## NiPd₅Te in P4/mmm, tetragonal, j: 0.1, double counting: fixed, bands: r2scan, kelvin: 600
r²SCAN+DMFT at 600 K with J = 0.1 eV and a fixed double counting results
magnetic-ion contribution to the states at the poorer edge of the DMFT gap (0 if there is no gap or a wide band sets it): 0.00 %

## VMo₃S₈ in P6̄m2, hexagonal, double counting: fixed, bands: r2scan, kelvin: 600
r²SCAN+DMFT at 600 K with a fixed double counting results
magnetic-ion contribution to the states at the poorer edge of the DMFT gap (0 if there is no gap or a wide band sets it): 0.00 %

## La₄MgMo₂O₁₂ in P1̄, triclinic
PBEsol+DMFT at 600 K results
magnetic-ion contribution to the states at the poorer edge of the DMFT gap (0 if there is no gap or a wide band sets it): 68 %

## Ni₃C in R3̄c, rhombohedral
PBEsol+DMFT at 600 K with a fixed double counting results
magnetic-ion contribution to the states at the poorer edge of the DMFT gap (0 if there is no gap or a wide band sets it): 0.00 %

## Zr₂Fe₃Al in P6₃/mmc, hexagonal, double counting: fixed, kelvin: 600
r²SCAN+DMFT at 600 K with a fixed double counting results
magnetic-ion contribution to the states at the poorer edge of the DMFT gap (0 if there is no gap or a wide band sets it): 0.00 %

## LiCa₂NiN₂ in P4₂/mnm, tetragonal, double counting: following, bands: r2scan, kelvin: 600
r²SCAN+DMFT at 600 K results
magnetic-ion contribution to the states at the poorer edge of the DMFT gap (0 if there is no gap or a wide band sets it): 43 %

## TiNbAs in Pnma, orthorhombic
PBEsol+DMFT at 600 K with a fixed double counting results
magnetic-ion contribution to the states at the poorer edge of the DMFT gap (0 if there is no gap or a wide band sets it): 0.00 %

## Ni2ZrO4 in Fd-3m
PBEsol+DMFT at 600 K results
magnetic-ion contribution to the states at the poorer edge of the DMFT gap (0 if there is no gap or a wide band sets it): 32 %